Calculated properties

formula, symmetry, theory, electron density of states mass [m_e], effective density of conduction states at 300 K [per cm³], distance to the next conduction band of its spin [eV], hole density of states mass [m_e], effective density of valence states at 300 K [per cm³], distance to the next valence band of its spin [eV]
cubic rubidium cadmium neptunium oxide Rb₄CdNp₃O₁₂, No. 229, DFT-r2SCAN, 5.5, 3.2e+20, 0.00, 48, 8.4e+21, 0.00